Calculated properties

| Formula | Space group | measured | Theory | E_form [eV per atom] |
|---|---|---|---|---|
| CsGdZnTe₃ | Cmcm, No. 63 | - | DFT-PBE | -1.1 |
| BaIrB | P6₃/mmc, No. 194 | - | DFT-r2SCAN | -0.3 |
| Ca₂AgBi | Fm-3m, No. 225 | - | DFT-r2SCAN | -0.7 |
| KAlSi2O6 | P21 | KAlSi2O6 (leucite, I41/a): formation enthalpy = -3.1294 eV/atom (298 K) | DFT-PBEsol | -2.8 |
| K₂MoBr₄ | P4/mmm, No. 123 | - | r2SCAN+U+rVV10 | -1.4 |
| YPt2B | P6222 | - | DFT-PBE | -1.0 |
| Ca₄In₂N | I4₁/amd, No. 141 | - | DFT-PBE | -0.7 |
| ordered W₀.₅Mo₀.₅Cl₃ | C2/c, No. 15 | - | r2SCAN+rVV10 | -1.1 |
| Zr2InN | P63/mmc | - | DFT-r2SCAN | -1.2 |
| CaNbO₂N (calcium niobium oxynitride) | Cc, No. 9 | - | r2SCAN+rVV10 | -2.6 |
| SrOs₂As₂ | I4/mmm, No. 139 | - | DFT-r2SCAN | -0.4 |
| KLi₂LaCl₆ | P312, No. 149 | - | r2SCAN+rVV10 | -2.4 |
| Ni3Sn | P63/mmc | formation enthalpy = -97.3 kJ/mol, or -0.252 eV/atom (298 K) | DFT-PBEsol | -0.2 |
| hexagonal zinc sulphide | - | ZnS (zinc blende, F-43m): formation enthalpy = -203 kJ/mol, or -1.05 eV/atom (298 K) | r2SCAN+rVV10 | -1.0 |
| K2LiInSb2 | Ibam | - | r2SCAN+rVV10 | -0.6 |
| LiScS₂ | P-3m1, No. 164 | - | DFT-r2SCAN | -2.0 |